Simulation summary

* ordered ZrPtSn₀.₅Ge₀.₅ [Pm]: DFT-r2SCAN nearest-neighbour bond length d(Zr–Pt) 2.65 Å, nearest-neighbour bond length d(Pt–Ge) 2.66 Å, nearest-neighbour bond length d(Pt–Sn) 2.72 Å
* CsVO₂(SeO₃) [P2₁], (001) facet, O-terminated, with Se and O beneath: DFT-r2SCAN E_surf 0.25 J/m²
* CuSiF₆·4H₂O [P2₁/c]: r2SCAN+rVV10 energy above the convex hull 0.0 meV/atom, energy of cohesion 4.04 eV atom⁻¹, ρ 2.69 g/cc [measured: density = 2.56 g/cm³ (monoclinic, 298 K)]
* YFeSb₂ [P4/nmm]: DFT-r2SCAN formation energy -0.59 eV atom⁻¹